Calculated properties

Within MACE-MPA-0 (machine-learned potential), hafnium germanate (HfGeO4) (No. 113) is found to have an elastic constant C44 of 103.4 GPa, a Poisson's ratio (Hill average) of 0.273, a longitudinal speed of sound in a polycrystal of 6.388 km/s, a transverse speed of sound in a polycrystal of 3.567 km/s and an elastic Debye temperature of 529.7 K.
Within PET-MAD-S 1.6 (machine-learned potential), La2Rh3Cd (No. 166) (constrained to the La2Rh3Zn lattice) is found to have an elastic constant C44 of 44.97 GPa, a Poisson's ratio (Hill average) of 0.352, a longitudinal speed of sound in a polycrystal of 4.482 km/s, a transverse speed of sound in a polycrystal of 2.140 km/s and an elastic Debye temperature of 269.0 K.
Within SevenNet-l3i5 (machine-learned potential), BaMgOS (No. 186) is found to have an elastic constant C44 of 27.16 GPa, a Poisson's ratio (Hill average) of 0.298, a longitudinal speed of sound in a polycrystal of 4.602 km/s, a transverse speed of sound in a polycrystal of 2.470 km/s and an elastic Debye temperature of 287.9 K.
Within SevenNet-l3i5+D3(BJ) (machine-learned potential), NaAgTiF6 (No. 149) is found to have an elastic constant C44 of 10.26 GPa, a Poisson's ratio (Hill average) of 0.347, a longitudinal speed of sound in a polycrystal of 3.542 km/s, a transverse speed of sound in a polycrystal of 1.713 km/s and an elastic Debye temperature of 233.8 K.
bct tin (No. 139) was studied in PET-OMat-S (machine-learned potential) (remark: doubtful: it relaxed to a cell whose proportions differ from the given one's by over 8%), where its elastic constant C44 equals 4.00 GPa and its Poisson's ratio (Hill average) equals 0.429. Experimentally, Sn (β (white), I41/amd) has a Poisson's ratio of 0.332.
Within SevenNet-l3i5 (machine-learned potential), NbPd4 (No. 87) is found to have an elastic constant C44 of 79.06 GPa, a Poisson's ratio (Hill average) of 0.373, a longitudinal speed of sound in a polycrystal of 5.004 km/s, a transverse speed of sound in a polycrystal of 2.248 km/s and an elastic Debye temperature of 301.1 K.
Cd4ZnSeTe4 (No. 119) was studied in PET-MAD-S 1.6 (machine-learned potential), where its elastic constant C44 equals 20.72 GPa, its Poisson's ratio (Hill average) equals 0.335, its longitudinal speed of sound in a polycrystal equals 3.300 km/s, its transverse speed of sound in a polycrystal equals 1.642 km/s and its elastic Debye temperature equals 171.9 K.
Within EAM (force field), Ti3Mo2Al (No. 123) (remark: doubtful: it relaxed to a cell whose proportions differ from the given one's by over 8%) is found to have an elastic constant C44 of 77.46 GPa, a Poisson's ratio (Hill average) of 0.318, a longitudinal speed of sound in a polycrystal of 5.811 km/s, a transverse speed of sound in a polycrystal of 3.001 km/s and an elastic Debye temperature of 390.0 K.
Within PET-OMat-S (machine-learned potential), TiMnRh2 (P4/mmm) (remark: not the ground state) is found to have an elastic constant C44 of 94.36 GPa, a Poisson's ratio (Hill average) of 0.302, a longitudinal speed of sound in a polycrystal of 5.172 km/s, a transverse speed of sound in a polycrystal of 2.755 km/s and an elastic Debye temperature of 376.8 K.
Within PET-OMat-S (machine-learned potential), Fe4PtPd3 (No. 123) is found to have an elastic constant C44 of 100.0 GPa, a Poisson's ratio (Hill average) of 0.278, a longitudinal speed of sound in a polycrystal of 4.804 km/s, a transverse speed of sound in a polycrystal of 2.662 km/s and an elastic Debye temperature of 367.7 K.
Mg2AuZn3 (No. 166) was studied in PET-OMat-S (machine-learned potential), where its elastic constant C44 equals 35.09 GPa, its Poisson's ratio (Hill average) equals 0.296, its longitudinal speed of sound in a polycrystal equals 4.134 km/s, its transverse speed of sound in a polycrystal equals 2.227 km/s and its elastic Debye temperature equals 286.6 K.
Ga4AlP3Sb2 (No. 160) was studied in PET-MAD-S 1.6 (machine-learned potential), where its elastic constant C44 equals 35.29 GPa, its Poisson's ratio (Hill average) equals 0.250, its Vickers hardness (empirical estimate) equals 5.876 GPa, its longitudinal speed of sound in a polycrystal equals 5.080 km/s, its transverse speed of sound in a polycrystal equals 2.932 km/s and its elastic Debye temperature equals 338.1 K.
Mg3CdO4 (No. 187) was studied in SevenNet-0 (machine-learned potential), where its elastic constant C44 equals 63.96 GPa, its Poisson's ratio (Hill average) equals 0.349, its longitudinal speed of sound in a polycrystal equals 6.390 km/s, its transverse speed of sound in a polycrystal equals 3.077 km/s and its elastic Debye temperature equals 440.0 K.
Within PET-MAD-S 1.6 (machine-learned potential), ZrNbGe2Sb2 (No. 99) is found to have an elastic constant C44 of 88.97 GPa, a Poisson's ratio (Hill average) of 0.180, a longitudinal speed of sound in a polycrystal of 5.084 km/s, a transverse speed of sound in a polycrystal of 3.178 km/s and an elastic Debye temperature of 382.5 K.
CaAgBr4 (No. 140) was studied in SevenNet-l3i5 (machine-learned potential), where its elastic constant C44 equals 4.59 GPa, its Poisson's ratio (Hill average) equals 0.398, its longitudinal speed of sound in a polycrystal equals 2.815 km/s, its transverse speed of sound in a polycrystal equals 1.157 km/s and its elastic Debye temperature equals 125.4 K.
Within MACE-MPA-0 (machine-learned potential), BaWPO6 (P312) is found to have an elastic constant C44 of 34.06 GPa, a Poisson's ratio (Hill average) of 0.319, a longitudinal speed of sound in a polycrystal of 5.268 km/s, a transverse speed of sound in a polycrystal of 2.718 km/s and an elastic Debye temperature of 372.8 K.
Ba3MgFe2O9 (No. 164) was studied in PET-OMat-S (machine-learned potential), where its elastic constant C44 equals 52.75 GPa, its Poisson's ratio (Hill average) equals 0.257, its longitudinal speed of sound in a polycrystal equals 5.525 km/s, its transverse speed of sound in a polycrystal equals 3.158 km/s and its elastic Debye temperature equals 440.8 K.
MgBePb2As4 (No. 82) was studied in DFT-PBEsol, where its elastic constant C44 equals 31.16 GPa, its Poisson's ratio (Hill average) equals 0.307, its longitudinal speed of sound in a polycrystal equals 3.716 km/s, its transverse speed of sound in a polycrystal equals 1.962 km/s and its elastic Debye temperature equals 221.0 K.
Within PET-OMat-S (machine-learned potential), YScGe (No. 129) is found to have an elastic constant C44 of 43.04 GPa, a Poisson's ratio (Hill average) of 0.233, a longitudinal speed of sound in a polycrystal of 5.094 km/s, a transverse speed of sound in a polycrystal of 3.006 km/s and an elastic Debye temperature of 346.9 K.
Within MACE-MPA-0 (machine-learned potential), LuZrPd2Sb2 (No. 164) is found to have an elastic constant C44 of 35.09 GPa, a Poisson's ratio (Hill average) of 0.342, a longitudinal speed of sound in a polycrystal of 3.467 km/s, a transverse speed of sound in a polycrystal of 1.699 km/s and an elastic Debye temperature of 207.0 K.
Within DFT-PBEsol, wurtzite beryllium oxide is found to have an elastic constant C44 of 136.9 GPa, a Poisson's ratio (Hill average) of 0.213, a longitudinal speed of sound in a polycrystal of 11.84 km/s, a transverse speed of sound in a polycrystal of 7.149 km/s and an elastic Debye temperature of 1237 K. Measurements on it find a C44 of 147.7 GPa (wurtzite, 298 K, ultrasonic), a Poisson's ratio of 0.26 (hexagonal, ceramic, 99.5% pure), a longitudinal speed of sound of 12.391 km/s (wurtzite, 298 K, Hill average from single-crystal constants, ultrasonic pulse), a transverse speed of sound of 7.11 km/s (isotropic average) and a Debye temperature of 1260 K (hexagonal).
Cr3Ir (Pm-3m) was studied in DFT (LDA), where its elastic constant C44 equals 176.8 GPa, its Poisson's ratio (Hill average) equals 0.329, its longitudinal speed of sound in a polycrystal equals 6.456 km/s, its transverse speed of sound in a polycrystal equals 3.259 km/s and its elastic Debye temperature equals 477.6 K. Experiment gives Cr3Ir (A15, Pm-3n) a Debye temperature of 449 K.
Within PET-OMat-S (machine-learned potential), TaNbGa (I4mm) is found to have an elastic constant C44 of 80.44 GPa, a Poisson's ratio (Hill average) of 0.299, a longitudinal speed of sound in a polycrystal of 4.912 km/s, a transverse speed of sound in a polycrystal of 2.630 km/s and an elastic Debye temperature of 337.6 K.
Mg2Sc3Ag (No. 123) was studied in PET-OMat-S (machine-learned potential), where its elastic constant C44 equals 43.32 GPa, its Poisson's ratio (Hill average) equals 0.302, its longitudinal speed of sound in a polycrystal equals 4.886 km/s, its transverse speed of sound in a polycrystal equals 2.602 km/s and its elastic Debye temperature equals 308.3 K.